First-principles data

[PBEsol] InYSbAsO8 in #119: volume of the conventional unit cell = 318.5 Å³, number of formula units Z = 2
[r2SCAN] Co15GeB16 in #8: volume of the conventional unit cell = 496.0 Å³, number of formula units Z = 2
[PBEsol] HfNiCuIn in F-43m: volume of the conventional unit cell (Z = 4) = 244.3 Å³
[PET-OMat-S (machine-learned potential)] 33R-SiC in #160: volume of the conventional unit cell (hexagonal axes) = 692.2 Å³, number of atoms in the cell = 66